crystal; space group; case; theory; least plasma energy over polarisations [eV]; reflectance at 633 nm [%]; plasmonic quality −ε1/ε2 at 633 nm; lightness L*; redness a*; yellowness b*
tetragonal LaCo2B2; I4/mmm; wavelength: 633, thickness: 10; DFT-r2SCAN; 3.58; 50; 0.00; 74; 1; 7